Calculated properties

| Formula | Symmetry | Functional | Remark | Result | measured |
|---|---|---|---|---|---|
| EuGe2-type barium silicide (BaSi2) | - | PET-OMAD-S (machine-learned potential) | - | direction-averaged CLTE at room temperature 7.374 ppm/°C; average Grüneisen parameter at room temperature 0.726; C_p(300 K) 68.64 J/(mol K); S(298.15 K) 95.64 J/(mol K) | BaSi2 (Pnma): linear thermal expansion coefficient 8.2 10⁻⁶/K (293 to 923 K) |
| tetragonal Hf2TaSi2 | #127 | r2SCAN, quasi-harmonic to first order, at constant pressure, with the electrons' part, if any | - | constant-pressure heat capacity C_p at room temperature computed with the r2SCAN functional 113.5 J/(mol K) | - |
| BaSr2CrO5 | I4/mcm | r2SCAN+U | - | Cv (T = 50 K) 47.7 J/(mol K); Cv (T = 100 K) 109.8 J/(mol K); Cv (T = 200 K) 164.7 J/(mol K); Cv (T = 298 K) 188.1 J/(mol K); Cv (T = 600 K) 213.3 J/(mol K); Cv (T = 1000 K) 219.6 J/(mol K) | - |
| Zn4OS3 | P-43m | DFT (r2SCAN) | - | vib. entropy (50 K) 21.6 J/(mol K); vib. entropy (100 K) 68.0 J/(mol K); vib. entropy (200 K) 156.0 J/(mol K); vib. entropy (298 K) 222.4 J/(mol K); vib. entropy (600 K) 352.8 J/(mol K); vib. entropy (1000 K) 452.0 J/(mol K) | - |
| orthorhombic Ca2Pt6GeAs | #59 | DFT (r2SCAN) | - | formation energy relative to the convex hull 60 meV/atom; E_coh per atom 5.27 eV/atom; electronic density of states at the Fermi level N(E_F) 0.46 per eV per atom; bare Sommerfeld coefficient 10.8 mJ/(mol K²); crystallographic density D_x 11.82 g/cm³; E_form (SOC) -0.727 eV/atom | - |
| monoclinic Zr2CoSb | #11 | DFT (r2SCAN) | - | formation energy relative to the convex hull 81 meV/atom; E_coh per atom 5.23 eV/atom; electronic density of states at the Fermi level N(E_F) 0.59 per eV per atom; bare Sommerfeld coefficient 5.60 mJ/(mol K²); crystallographic density D_x 7.55 g/cm³; E_form (SOC) -0.569 eV/atom | - |
| orthorhombic Y5IrAu2 | #55 | DFT (r2SCAN) | - | formation energy relative to the convex hull 13 meV/atom; E_coh per atom 5.10 eV/atom; electronic density of states at the Fermi level N(E_F) 0.80 per eV per atom; bare Sommerfeld coefficient 14.96 mJ/(mol K²); crystallographic density D_x 8.46 g/cm³; E_form (SOC) -0.799 eV/atom | - |
| Heusler TiPd2Sn | Fm-3m | PBEsol+DMFT | - | electronic specific-heat coefficient γ 6.188 mJ/(mol K²) | - |
| V3Rh4Zn | Pmma | DFT (r2SCAN) | - | formation energy relative to the convex hull 57 meV/atom; E_coh per atom 5.08 eV/atom; electronic density of states at the Fermi level N(E_F) 0.52 per eV per atom; bare Sommerfeld coefficient 9.84 mJ/(mol K²); crystallographic density D_x 9.69 g/cm³ | - |
| non-crystalline germanium-antimony-selenium (17 at.% Ge, 34 at.% Sb and 49 at.% Se) | - | r2SCAN+rVV10 | a learned potential made the glass | vibrational entropy at room temperature 5.24 k_B per atom; energy of zero-point motion 23.3 meV/atom | - |
| CsRb2OsCl8 | P2/m | r2SCAN+rVV10 | - | formation energy relative to the convex hull 100 meV/atom; E_coh per atom 3.25 eV/atom; electronic density of states at the Fermi level N(E_F) 0.51 per eV per atom; bare Sommerfeld coefficient 14.4 mJ/(mol K²); crystallographic density D_x 3.31 g/cm³; E_form (SOC) -1.461 eV/atom | - |
| rhombohedral Sc3ZrNi4 | #166 | DFT (r2SCAN) | - | formation energy relative to the convex hull 23 meV/atom; E_coh per atom 4.99 eV/atom; electronic density of states at the Fermi level N(E_F) 0.68 per eV per atom; bare Sommerfeld coefficient 12.80 mJ/(mol K²); crystallographic density D_x 6.05 g/cm³ | - |